According to PBE+D3(BJ), a sheet of monoclinic Y<sub>2</sub>C<sub>2</sub>IBr (space group Cm) (thickness of 2 layers) (remark: doubtful) has a cleavage energy of 0.31 J/m2.
At the r2SCANh level, orthorhombic BaBiO<sub>2</sub>F (space group Cmcm) shows a net magnetic moment of 0.00 μB/atom.